CBrN [R3m, #160] / AFQMC / E$_{coh}$ 4.099 eV atom⁻¹